Calculated properties

Within HSE06 hybrid DFT, Sr3Sc4O9 in R3 is found to have a cell volume (hexagonal axes) of 655.2 Å³ and a number of atoms in the cell of 48. Li2BeBr4 in I-42m was studied in r²SCAN+rVV10, where its unit-cell volume equals 354.8 Å³ and its number of formula units Z equals 2. Within optB88-vdW, RhPb in P6/mmm is found to have a unit-cell volume (6 atoms) of 129.5 Å³. Within r²SCAN+U, BaGdCo2O5 in P4/mmm is found to have a volume of the conventional unit cell (Z = 1) of 115.0 Å³.